Calculated properties

DFT-r2SCAN gives Nb2Sr4O9 in C2/c a formation energy per atom of -3.17 eV per atom.
PBEsol+DMFT gives the (110) surface of RuO2 in P42/mnm (6.3 Å film) a highest long-lived on-site d-electron moment in the paramagnetic (PM) phase of 0.814 Bohr magnetons, a largest unscreened (instantaneous) d-shell local moment of 1.818 Bohr magnetons and a quasiparticle mass enhancement of 1.793.
r²SCAN+rVV10 with HSE06 band edges gives AgScO2 (11-20) with a Ga2S3 (010) overlayer a valence band discontinuity ΔEv (positive if higher in the film) of 1.17 eV and a conduction band discontinuity ΔEc (positive if higher in the film) of 0.62 eV.
r²SCAN+U predicts that Sr2NiPtO6 in Cm (remark: has imaginary modes; without LO-TO splitting) has a top zone-centre optical mode of 680 cm-1.
DFT-HSE06 predicts that CsPO2N2H4 in P43212 has a theoretical band gap of 6.36 eV.
DFT-r2SCAN gives AuRh6Ti5 in Immm a mean imaginary part of the interband dielectric function from 800 to 2500 nm of 36.
r²SCAN+rVV10 predicts that HfInSe2 in R3m has an unscreened free-carrier plasma energy ħω_p of 3.61 eV, a smallest principal value of unscreened ħω_p of 1.79 eV, an energy of the lowest-lying plasmon of 1.75 eV, a width of the transparency window above the plasmon of 0.00 eV, a solar absorptance of an opaque sample of 55 % and a luminous transmittance of a 10 nm thick film of 40 %.
r²SCAN+D3(BJ) gives ordered In0.25Al0.75P0.5As0.5 in Cm a volume of 22.6 Å3/atom.
r²SCAN+rVV10 gives 1L-SiH/1L-PtTeSe an interface binding energy of 8.81 meV/Å^2, a vertical distance between the layers of 2.71 Å and an interface dipole of -0.0810 eV.
DFT-r2SCAN gives Al2Pd2Ca in P4/nmm a CIELAB lightness L* of 88, a CIELAB red-green coordinate a* of -2, a b* of 7 and a C*ab of 7.
DFT-r2SCAN predicts that CaLa2Mg6 in P6/mmm has a modulus of rigidity (G) of 20.7 GPa, a Young's modulus E of 51.1 GPa, a lateral contraction ratio ν of 0.23, a ρ_calc of 2.98 g/cm3, a bulk modulus under hydrostatic loading of 30.9 GPa and an A^U of 0.68.
HSEsol gives B2 MnNi in Pm-3m (-1.6% uniaxial strain along [110]) a total magnetic moment per atom of 2.50 μB per atom.
DFT-HSE06 gives CaIrO3 in Cmcm a largest absolute integrated magnetization in any Ir atomic sphere of 0.49 Bohr magnetons and a largest absolute integrated magnetization in any O atomic sphere of 0.14 Bohr magnetons.
r²SCAN+rVV10 predicts that C8H16O6S4Sn in C2/c has a C 2p orbital occupancy per atom of 2.9, a centre of gravity of the occupied C 2p states with respect to the top of the valence band of -5.27 eV, an O 2p orbital occupancy per atom of 4.7, a centre of gravity of the occupied O 2p states with respect to the top of the valence band of -3.56 eV, a S 3p orbital occupancy per atom of 3.5 and a centre of gravity of the occupied S 3p states with respect to the top of the valence band of -2.78 eV.
DFT-r2SCAN gives a Se dopant on an As site in K2FrAs in Fm-3m (1 in 8) (remark: doubtful: the k-mesh, or the interpolation on it, may be too coarse) an a of 8.394 Å, a ⟨dNN⟩ (dopant site, 8-fold coordination) of 3.673 Å and a volume change per atom of 0.688 %.
r²SCAN with HSE06 band edges predicts that a Li dopant on a Ca site in MgCaGe2O6 in C2/c (in the growth that favours it most) has a formation energy at the VBM for charge state +2 of 1.07 eV, a formation energy at the VBM for charge state 0 of 1.66 eV and a formation energy at the VBM for charge state -1 of 3.14 eV.